First-principles data

At the rev-vdW-DF2 level, Nb2AgBr2F12 (P-1, #2) shows a formation energy per atom of -2.47 eV/atom. According to r2SCAN+D3(BJ), ScSbTe3 (Cmc21, #36) has a formation energy per atom of -0.76 eV/atom. At the r2SCAN0 level, Ba2Si5O12 (P213, #198) shows a formation energy per atom of -3.12 eV/atom. At the LDA level, Nb2HfC3 (Immm) (remark: doubtful: it includes the strain energy of another functional's geometry) shows a formation energy per atom of -0.78 eV/atom. At the r²SCAN level, GePb3 (I-42d, #122) shows a formation energy per atom of 0.20 eV/atom. According to r2SCAN+rVV10, CsGe2I5 (C2/m, #12) has a formation energy per atom of -0.67 eV/atom. At the r²SCAN level, CrLu2O6 (I-42m, #121) shows a formation energy per atom of -2.96 eV/atom. At the r²SCAN level, SnCdPb6S8 (P2/m, #10) shows a formation energy per atom of -0.63 eV/atom. According to r²SCAN, Y2AlTeSeBr3Cl2 (C2) has a formation energy per atom of -1.90 eV/atom. At the RPA@PBEsol level, Ti3Ru (Immm) (remark: doubtful: it includes the strain energy of another functional's geometry) shows a formation energy per atom of -0.37 eV/atom. At the r²SCAN level, V2NbB6 (R-3m, #166) shows a formation energy per atom of -0.73 eV/atom. At the MACE-MPA-0 (machine-learned potential) level, thallium gallium disulfide (I222, #23) shows a formation energy per atom of -0.33 eV/atom. According to r²SCAN, Ru4FeV3 (R-3m, #166) has a formation energy per atom of -0.27 eV/atom. According to r2SCAN+rVV10, Sn2K2O3 (C2/m, #12) has a formation energy per atom of -1.63 eV/atom. According to r²SCAN, brizziite (sodium antimonate) has a formation energy per atom of -1.79 eV/atom. At the r2SCANh level, layered perovskite strontium pyroniobate (Cmc21, #36) shows a formation energy per atom of -3.21 eV/atom.